First-principles data

compound, space group, theory, unit cell volume (Z = 4) [Å³]
TiC (titanium(IV) carbide), P6₃mc, DFT (LDA), 90.03